{"formula": "TiSi3O8", "sg": "C2/m", "xc": "DFT (PBEsol)", "cell volume V (Z = 2) [Å³]": 203.3}
{"formula": "NaCl-type ScS", "xc": "PET-OMAD-S (machine-learned potential)", "unit cell volume [Å³]": 136.2, "number of formula units Z": 4}
{"formula": "Cs2CaYBr6", "sg": "R3m, no. 160", "xc": "DFT (r2SCAN)", "unit cell volume (hexagonal axes) [Å³]": 2222, "number of atoms in the cell": 60}
{"formula": "NbIr3", "sg": "Pm-3m, no. 221", "xc": "DFT (PBEsol)", "cell volume (Z = 1) [Å³]": 58.51}
{"formula": "PuNiIn5", "sg": "P4/mmm, no. 123", "xc": "DFT (r2SCAN)", "volume of the conventional unit cell (Z = 1) [Å³]": 157.5}
{"formula": "Mg11Mn7Fe2GaRhTiGe7O40", "sg": "R3m, no. 160", "xc": "r²SCAN+U", "cell volume V (hexagonal axes, Z = 3) [Å³]": 2218}
{"formula": "CaMgAl", "sg": "P-62m", "xc": "DFT (r2SCAN)", "conventional cell volume (9 atoms) [Å³]": 231.7, "volume per atom [Å³]": 25.74}
{"formula": "Hf4InGeN2", "sg": "P-6m2, no. 187", "xc": "PET-OMat-S (machine-learned potential)", "cell volume (8 atoms) [Å³]": 129.4}
{"formula": "rutile TiO2", "xc": "DFT (PBE)", "conventional cell volume [Å³]": 64.08, "number of formula units Z": 2}
{"formula": "MgTiRhIn", "sg": "F-43m", "xc": "DFT (r2SCAN)", "conventional cell volume (16 atoms) [Å³]": 265.6, "volume per atom [Å³]": 16.60}
{"formula": "AlSb", "sg": "Immm", "xc": "MACE-MPA-0 (machine-learned potential)", "unit cell volume [Å³]": 92.88, "number of atoms in the cell": 4}
{"formula": "Ca4HfSi4O14·5H2O", "sg": "P1, no. 1", "xc": "r²SCAN+rVV10", "unit-cell volume [Å³]": 384.6, "number of formula units Z": 1}
{"formula": "Ba2InO3Br", "sg": "P4/nmm", "xc": "DFT (PBEsol)", "unit cell volume [Å³]": 275.1, "number of formula units Z": 2, "volume per atom [Å³]": 19.65}
{"formula": "MnP-type PdSi", "sg": "Pnma, no. 62", "xc": "r²SCAN-L", "unit cell volume (8 atoms) [Å³]": 120.1}
{"formula": "Ag4In2SbAsSe8", "sg": "Cm, no. 8", "xc": "PET-MAD-S 1.6 (machine-learned potential)", "unit cell volume (32 atoms) [Å³]": 892.9}
{"formula": "CoS", "sg": "F-43m, no. 216", "xc": "DFT (PBEsol)", "unit-cell volume [Å³]": 116.8, "number of atoms in the cell": 8}
{"formula": "Mg2Zr2N", "sg": "P-3m1, no. 164", "xc": "DFT (r2SCAN)", "cell volume V [Å³]": 95.05, "number of atoms in the cell": 5, "volume per atom [Å³]": 19.01}
{"formula": "Ge5SSe4", "sg": "C2/m, no. 12", "xc": "AM05", "unit-cell volume [Å³]": 421.9, "number of formula units Z": 2}
{"formula": "Y3SiN", "sg": "Cmcm, no. 63", "xc": "MACE-MPA-0 (machine-learned potential)", "cell volume V (20 atoms) [Å³]": 411.9, "volume per atom [Å³]": 20.59}
{"formula": "ZrTi2Ag", "sg": "P4/mmm, no. 123", "xc": "DFT (PBEsol)", "cell volume V [Å³]": 72.11, "number of atoms in the cell": 4}
{"formula": "Mg3ZnS2Te2", "sg": "Pmm2, no. 25", "xc": "r²SCAN+D4", "unit-cell volume [Å³]": 211.8, "number of atoms in the cell": 8, "volume per atom [Å³]": 26.47}
{"formula": "PbB4O7", "sg": "Pmn21, no. 31", "xc": "PET-OMat (a learned potential that was trained on PBE), at its own relaxed structure and not DFT's", "conventional cell volume (Z = 2) [Å³]": 211.9}
{"formula": "Cu2S", "sg": "P4212, no. 90", "xc": "DFT (r2SCAN)", "unit-cell volume (6 atoms) [Å³]": 103.1}
{"formula": "NaPtAgGe2", "sg": "I-4m2, no. 119", "xc": "DFT (r2SCAN)", "volume of the unit cell (Z = 2) [Å³]": 194.2}